B2NiW in Pnma by isotropic Eliashberg theory in r2SCAN -> superconducting temperature by isotropic Eliashberg theory in r2SCAN 0.0 K
GeSe2Y3 in Immm by isotropic Eliashberg theory in r2SCAN -> superconducting temperature by isotropic Eliashberg theory in r2SCAN 0.0 K
ordered Hf0.2Zr0.8N in I4/m by isotropic Eliashberg theory in r2SCAN -> superconducting temperature by isotropic Eliashberg theory in r2SCAN 13.0 K
In3GeO6 in R-3 by isotropic Eliashberg theory in r2SCAN -> superconducting temperature by isotropic Eliashberg theory in r2SCAN 0.0 K